Q: What does r2SCAN-L give for tetragonal AlMo$_2$ (I4/mmm, tetragonal)?
A: The cell volume (Z = 2) is 93.08 Å³.